Simulation summary

KNaSmNbO5 (space group #129) by r2SCAN → volume of the unit cell 265.9 Å³, number of atoms in the cell 18
CuSeS3 (space group #1) by r²SCAN+rVV10 → unit cell volume 1622 Å³, number of atoms in the cell 75
Sr2PdCu (space group R3m) by MACE-MPA-0 (machine-learned potential) → cell volume (hexagonal axes, Z = 3) 395.3 Å³
VAu5 (space group #10) by MACE-MPA-0 (machine-learned potential) → volume of the conventional unit cell (Z = 1) 105.8 Å³
BeCdSe2 (space group Pna21) by r2SCAN → unit-cell volume (Z = 4) 355.7 Å³, volume per atom 22.23 Å³
KAgCl2 (space group #166) by HSE06 → unit cell volume (hexagonal axes) 465.8 Å³, number of formula units Z 3, volume per atom 38.81 Å³
WMo2N3 (space group P-6m2) by MACE-MPA-0 (machine-learned potential) → unit cell volume (12 atoms) 119.4 Å³
IrCu (space group #187) by PBEsol → conventional cell volume (Z = 1) 26.03 Å³
Nb2Os3Sn2 (space group #160) by MACE-MPA-0 (machine-learned potential) → unit-cell volume (hexagonal axes) 373.4 Å³, number of atoms in the cell 21, volume per atom 17.78 Å³
B2 RhY (space group Pm-3m) by PBE → unit cell volume 40.58 Å³, number of atoms in the cell 2, volume per atom 20.29 Å³
BaTa2O6 (space group #123) by HSE06 → cell volume V 126.4 Å³, number of atoms in the cell 9, volume per atom 14.04 Å³
ZnCd2S2Se (space group Imm2) by LDA → unit cell volume (Z = 2) 280.9 Å³
Nb by PBE → volume of the conventional unit cell (2 atoms) 36.23 Å³, volume per atom 18.11 Å³
SrRhIrGe2 (space group #119) by PBEsol → conventional cell volume (10 atoms) 185.8 Å³
Hf6N2O (space group P-31m) by PBEsol → cell volume 134.8 Å³, number of atoms in the cell 9
trigonal Te by PBE+D3(BJ) → cell volume V 95.15 Å³, number of atoms in the cell 3
Rh2ZnSn4 (space group #166) by r²SCAN+D3(BJ)-ATM → unit cell volume (hexagonal axes, 21 atoms) 431.3 Å³
Sc3AlN (space group #65) by TM → cell volume (20 atoms) 344.2 Å³
Fe2Co3Pd4 (space group C2/m) by r2SCAN → conventional cell volume 237.8 Å³, number of atoms in the cell 18, volume per atom 13.21 Å³
CdIn2SnSb4 (space group #17) by r²SCAN+rVV10 → volume of the unit cell (16 atoms) 552.6 Å³
ordered SrZr0.5Ti0.5N2 (space group #99) by PBEsol → volume of the unit cell (8 atoms) 123.1 Å³
K4Si2As3P (space group #8) by PBEsol+D3(BJ) → unit-cell volume 534.5 Å³, number of formula units Z 2
RuNi2Cu2 (space group R-3m) by r²SCAN+rVV10 → unit-cell volume (hexagonal axes, Z = 3) 172.2 Å³, volume per atom 11.48 Å³
MgZn3O4 (space group #7) by PET-OMat-S+D3(BJ) (machine-learned potential) → unit-cell volume 193.2 Å³, number of formula units Z 2